Calculated properties

compound, space group, method, remark, result
CaGeSeO6, "P312, no. 149", r²SCAN, signs depend on the cell's orientation, linear EO (Pockels) coefficient r22 0.34 pm/V; linear EO (Pockels) coefficient r41 -0.05 pm/V
Tl3PO4, "P6_3, no. 173", r²SCAN, signs depend on the cell's orientation, linear EO (Pockels) coefficient r33 8.58 pm/V; linear EO (Pockels) coefficient r51 -1.20 pm/V; linear EO (Pockels) coefficient r13 -0.43 pm/V; linear EO (Pockels) coefficient r41 -0.23 pm/V
Hf7CeO16, "P1, no. 1", r²SCAN, signs depend on the cell's orientation, linear EO (Pockels) coefficient r32 -5.07 pm/V; linear EO (Pockels) coefficient r31 -4.24 pm/V; linear EO (Pockels) coefficient r61 3.48 pm/V; linear EO (Pockels) coefficient r12 3.13 pm/V; linear EO (Pockels) coefficient r62 2.58 pm/V; linear EO (Pockels) coefficient r43 -1.43 pm/V
Ga2Ag2TeS3, "C2, no. 5", r²SCAN, signs depend on the cell's orientation, linear EO (Pockels) coefficient r32 -3.47 pm/V; linear EO (Pockels) coefficient r43 -3.36 pm/V; linear EO (Pockels) coefficient r52 -2.77 pm/V; linear EO (Pockels) coefficient r63 -2.68 pm/V; linear EO (Pockels) coefficient r41 -2.65 pm/V; linear EO (Pockels) coefficient r22 -1.80 pm/V
Rb2TeSe2, "Cmc2_1, no. 36", r2SCAN and r2SCAN+rVV10, signs depend on the cell's orientation, linear EO (Pockels) coefficient r33 43.3 pm/V; linear EO (Pockels) coefficient r51 38.6 pm/V; linear EO (Pockels) coefficient r13 34.3 pm/V; linear EO (Pockels) coefficient r42 2.61 pm/V; linear EO (Pockels) coefficient r23 2.40 pm/V
AgBS2, P21, r²SCAN, signs depend on the cell's orientation, linear EO (Pockels) coefficient r52 0.66 pm/V; linear EO (Pockels) coefficient r41 -0.13 pm/V